Computed values

VTi2O6 in Cc was studied in a test of r²SCAN+U's magnetic order (no splitting calculated) (remark: not an altermagnet), where its mean altermagnetic splitting in HSE06 equals 0.000 eV.
CuMoO4-III in P-1 was studied in a test of r²SCAN+U's magnetic order (no splitting calculated) (remark: not an altermagnet), where its mean altermagnetic splitting in HSE06 equals 0.000 eV.
Within HSE, FeO in P4_2/mmc is found to have a mean altermagnetic splitting in HSE06 of 0.910 eV.
PtCu2PbO4 in I4mm was studied in HSE, where its mean altermagnetic splitting in HSE06 equals 0.033 eV.